Computed values

## GaAgBr4 [C2/m, monoclinic], atomically thin sheet, 2 layers
PET-OMat-S+D3(BJ) (machine-learned potential) results
energy of cleavage: 0.23 J/m^2

## AlInN2 [R3m, rhombohedral], -0.8% biaxial strain in the (0001) plane
HSE06@PBE results
computed smallest valence-to-conduction band gap at the same k-point: 1.907 eV
experiment: Al0.5In0.5N (alloy, wurtzite, P63mc): optical gap 2.56 eV (film, sputtered on sapphire, degenerate n-type 10^20-10^21 cm-3, Burstein-Moss shifted)

## Ti2HfN3 [I4/mmm, tetragonal]
r²SCAN results
remark: without LO-TO splitting
top zone-centre optical mode: 617 cm⁻¹

## GaYO3 [P3m1, trigonal]
MACE-MPA-0+D3(BJ) (machine-learned potential) results
softest optical mode frequency at q = 0 (negative if unstable): 103.2 cm⁻¹

## moganite (silicon(IV) oxide)
r²SCAN results
volumetric mass density: 2.63 g/cm³
energy above the convex hull of competing phases: -388 meV/atom
crystal binding energy relative to isolated atoms: 6.47 eV atom⁻¹
experiment: SiO2 (hexagonal quartz-like): density 2.65 g/cm³; SiO2 (phase not stated): cohesive energy 1864.9 kJ/mol (298 K)

## MnThSi [P4/nmm, tetragonal]
r²SCAN results
FM stabilisation energy against the most favourable competing order: -145 meV per magnetic atom

## layered RhLiO2
r²SCAN results
volumetric mass density: 6.27 g/cm³
energy above the convex hull of competing phases: -15 meV/atom
crystal binding energy relative to isolated atoms: 4.60 eV atom⁻¹

## Nowotny–Juza lithium zinc phosphide
PBEsol+D3(BJ) results
electron effective mass m*: 0.31 m_0